Simulation summary

manganese disulfide (Pnnm) was studied in LDA (remark: not the ground state), where its magnetic moment equals 0.88 μB per formula unit.
Within PBEsol, TiNbCo10 (C2/m) (remark: another spin order may be lower) is found to have a magnetic moment of 10.05 μB per formula unit.
Within r2SCAN, Al2OTi3 (P4_132) is found to have a magnetic moment of 0.00 μB per formula unit.
Within r2SCAN, CoNi2Y3 (P4/mmm) is found to have a magnetic moment of 0.00 μB per formula unit.
Within r2SCAN, NiPYb (P6_3/mmc) (remark: the magnetic order is undecided) is found to have a magnetic moment of 0.22 μB per formula unit.
BrC6S2Sc6Ta3 (P-3m1) was studied in PBEsol, where its magnetic moment equals 0.00 μB per formula unit.
Am4S7 (P-42m) was studied in r2SCAN, where its magnetic moment equals 24.18 μB per formula unit.
HfMgZr (P-3m1) was studied in r2SCAN, where its magnetic moment equals 0.00 μB per formula unit.
Ca3Sn5 (Cmcm) was studied in r2SCAN, where its magnetic moment equals 0.00 μB per formula unit.
Nb3Te2 (I4/mmm) was studied in optB86b-vdW, where its magnetic moment equals 0.00 μB per formula unit.
Within r2SCAN, CaPd (Cmcm) is found to have a magnetic moment of 0.00 μB per formula unit.
PdSnU (P6_3/mmc) was studied in LDA+SOC (remark: other calculations of this phase find no net moment), where its magnetic moment equals 2.08 μB per formula unit.
AgCePb (P6_3mc) was studied in r2SCAN (remark: other calculations of this phase find no net moment), where its magnetic moment equals 1.04 μB per formula unit.
Within PBEsol+SOC, Fe4RuV5 (P4/mmm) is found to have a magnetic moment of 3.60 μB per formula unit.
Within PBE, BaNi4Sr (Pnma) is found to have a magnetic moment of 0.00 μB per formula unit.
As4GaRbSi3 (Cm) was studied in r2SCAN, where its magnetic moment equals 0.00 μB per formula unit.